Computed values

formula & symmetry & method & result \\
\hline
BaSrZrNbO6 & R-3 & r²SCAN & cell volume (hexagonal axes) 1756 Å³; number of formula units Z 12 \\
trigonal AuCuSn₂ & P3m1 & LDA & unit cell volume (12 atoms) 238.3 Å³ \\
orthorhombic Ba₄Bi₂PN & Amm2 & r²SCAN & unit-cell volume 573.8 Å³; number of atoms in the cell 16 \\
rhombohedral InIrS₃ & R3m & optB86b-vdW & unit cell volume (hexagonal axes, Z = 3) 315.0 Å³ \\
orthorhombic LaYNi₄Si₄ & Cmmm & HISS & cell volume V (Z = 2) 306.2 Å³; volume per atom 15.31 Å³ \\
tetragonal Cu₂RhAl₃ & P4/mmm & r²SCAN & unit cell volume (6 atoms) 78.26 Å³; volume per atom 13.04 Å³ \\
orthorhombic Sc₂Mn₂Ni₃Rh & Fmmm & r²SCAN & volume of the conventional unit cell (32 atoms) 455.8 Å³; volume per atom 14.24 Å³ \\
Hg5Se & C2/m & r2SCAN+rVV10 & unit cell volume 301.8 Å³; number of formula units Z 2 \\
tetragonal Zr₄MnBi₂ & I4/mcm & r²SCAN & cell volume 669.2 Å³; number of atoms in the cell 28; volume per atom 23.90 Å³ \\
tetragonal TiHfCO & P4/mmm & PBE & conventional cell volume 44.01 Å³; number of formula units Z 1 \\
tetragonal YbPd₂Pt & P4/mmm & LDA+SOC & unit cell volume 63.63 Å³; number of formula units Z 1 \\
InB5N6 & P-62m & rev-vdW-DF2 & cell volume (Z = 1) 124.1 Å³ \\